Computed values

At the r2SCAN+rVV10 level, Ge$_{2}$Sb$_{2}$Se$_{5}$ [P$\bar{3}$m1] shows a bandgap pressure coefficient α$_{P}$ of -147 meV/GPa, a calculated hydrostatic deformation potential of the gap (dE_g/dlnV) of 5.71 eV, a calculated direct-gap volume deformation potential a$_{V}$ of 5.71 eV and a bulk modulus −V(∂P/∂V) of 38.8 GPa.

At the DFT (r2SCAN) level, SrVOF$_{5}$ [Pbcm] shows a bandgap pressure coefficient α$_{P}$ of -25.8 meV/GPa, a calculated hydrostatic deformation potential of the gap (dE_g/dlnV) of 1.07 eV, a calculated direct-gap volume deformation potential a$_{V}$ of 1.00 eV and a bulk modulus −V(∂P/∂V) of 41.4 GPa.

According to r2SCAN+rVV10, PbO-type FeSe has a bandgap pressure coefficient α$_{P}$ of -65.9 meV/GPa, a calculated hydrostatic deformation potential of the gap (dE_g/dlnV) of 1.63 eV, a calculated direct-gap volume deformation potential a$_{V}$ of 1.40 eV, a d ln M/d ln V of 0.19 and a bulk modulus −V(∂P/∂V) of 24.7 GPa. In the lab, FeSe (P4/nmm) shows a bulk modulus of 31 GPa (high-resolution neutron powder diffraction).

According to r2SCAN+rVV10, Mg2Al2Te2S3 [P-3m1] has a bandgap pressure coefficient α$_{P}$ of -85.2 meV/GPa, a calculated hydrostatic deformation potential of the gap (dE_g/dlnV) of 2.93 eV, a calculated direct-gap volume deformation potential a$_{V}$ of 0.63 eV and a bulk modulus −V(∂P/∂V) of 34.4 GPa.